DFT results

At the r2SCAN+U level, Cu2NaRb2F7 (space group I4/mmm, no. 139) shows an occupation n_4p per Rb atom of 6.0, a normalized first moment of the occupied Rb 4p projected density of states about the VBM of -9.36 eV, an occupation n_3d per Cu atom of 9.1, a normalized first moment of the occupied Cu 3d projected density of states about the VBM of -3.66 eV, an occupation n_2p per F atom of 5.8 and a normalized first moment of the occupied F 2p projected density of states about the VBM of -3.46 eV.
According to r2SCAN, CuCmOTe (space group P4/nmm) has a minimum Cm–O interatomic distance of 2.34 Å and a minimum Cu–Te interatomic distance of 2.65 Å.